Within r²SCAN+rVV10, AuBr₂Rb [R3̄m] is found to have a net moment of 0.0 μB per atom.